Simulation summary

tetragonal beryllium carbonate (BeCO₃) in P4₁22, #91, (102) surface plane
functional: band alignment in G0W0 (on r2SCAN's bands)
surface ionisation energy by G0W0 at the most stable face: 11.19 eV
surface electron affinity by G0W0 at the most stable face: 1.00 eV